DFT results

Q: What does DFT-PBEsol give for YAgOTe (space group P3m1)?
A: The volume of the conventional unit cell is 89.25 Å³, the number of formula units Z is 1 and the volume per atom is 22.31 Å³.

Q: What does MACE-MPA-0 (machine-learned potential) give for Ta3CN2 (space group Amm2)?
A: The conventional cell volume (Z = 2) is 138.1 Å³.

Task: estimate the SevenNet-0 (machine-learned potential) result for SrZn2 (space group P63/mmc).
Answer: cell volume V 277.3 Å³ and number of formula units Z 4

Q: What does DFT-r2SCAN give for Nb3Co2Si (space group Fd-3m)?
A: The unit-cell volume is 1383 Å³ and the number of atoms in the cell is 96.

Task: estimate the DFT-PBEsol result for MnCd6 (space group Cmcm).
Answer: conventional cell volume (28 atoms) 558.0 Å³

Task: estimate the DFT-r2SCAN result for TiFe2Cd (space group P4/mmm) (remark: doubtful).
Answer: volume of the conventional unit cell (Z = 1) 60.54 Å³

Task: estimate the MACE-MPA-0 (machine-learned potential) result for TiNbO4 (space group P21).
Answer: unit cell volume (12 atoms) 128.3 Å³

Task: estimate the DFT-r2SCAN result for rock-salt SnTe (space group Fm-3m).
Answer: unit cell volume (Z = 4) 259.2 Å³ and volume per atom 32.39 Å³

Q: What does vdW-DF2 give for C4H8N10O8 (space group P-1)?
A: The cell volume V is 302.0 Å³ and the number of atoms in the cell is 30.

Q: What does optB86b-vdW give for PbAlSnBr7 (space group P3)?
A: The cell volume (Z = 1) is 352.1 Å³.

Task: estimate the DFT-PBEsol result for YTi2Co3 (space group P4/mmm).
Answer: unit cell volume (Z = 1) 85.20 Å³

Task: estimate the DFT-r2SCAN result for Ca2Ni3Ge2 (space group R-3m).
Answer: cell volume V (hexagonal axes, 21 atoms) 388.9 Å³ and volume per atom 18.52 Å³

Q: What does DFT-r2SCAN give for Ni4Sn (space group Imma)?
A: The cell volume (Z = 4) is 245.8 Å³ and the volume per atom is 12.29 Å³.

Task: estimate the rev-vdW-DF2 result for BSe (space group P-3m1).
Answer: volume of the unit cell (4 atoms) 66.14 Å³

Q: What does DFT-PBEsol give for InS (space group Pnnm)?
A: The unit cell volume is 184.7 Å³ and the number of atoms in the cell is 8.

Task: estimate the rVV10 result for HgCP2 (space group P21/c).
Answer: cell volume V (Z = 4) 377.8 Å³